We ran GGA-PBE on AgCl (P63/mmc, hexagonal) and found that its formation energy is -0.47 eV/atom. When AgCl (Fm-3m) is measured, the formation enthalpy is -127 kJ/mol (298.15 K). We ran HSE06 with spin-orbit coupling on sperrylite (PtAs2) and found that its excess of the least direct gap over the band gap by HSE06 with spin-orbit coupling is 0.74 eV and its narrowing of HSE06's band gap by spin-orbit coupling is -0.02 eV. We ran PET-MAD-S 1.6+D3(BJ) (machine-learned potential) on ScAlN2 (P-4m2) (-0.8% biaxial strain in the (001) plane) and found that its lowest optical phonon at the zone centre (negative if imaginary) is 280.1 cm⁻¹. We ran r2SCAN+U on LiV4O8 (C2/m, monoclinic) (remark: the magnetic order is undecided) and found that its largest atomic moment is 1.14 μB, its magnetisation is 0.00 T, its size of the spin polarisation at Fermi level is 0.0 % and its lead of parallel spins over the best other order is -3 meV per magnetic atom.